Simulation summary

[DFT-r2SCAN] InY2C (P63/mmc, #194): ρ × λ (worst axis) = 135 ×10⁻¹⁶ Ω m²
[DFT-r2SCAN] Ti2TaIr3 (Pmma): ρ × λ (worst axis) = 14.8 ×10⁻¹⁶ Ω m²
[DFT-r2SCAN] Sc8CS4 (R-3m, #166): ρ × λ (worst axis) = 55.8 ×10⁻¹⁶ Ω m²
[r2SCAN+rVV10] InCa2SrN (P4/mmm, #123): ρ × λ (worst axis) = 32.9 ×10⁻¹⁶ Ω m²